First-principles data

We ran HSE06, as a correction to r²SCAN on the DyKO₂(10-14) surface [R-3m] (remark: 4f levels left out) and found that its surface ionisation energy by HSE06 at the most stable face is 4.97 eV and its surface electron affinity by HSE06 is -0.56 eV.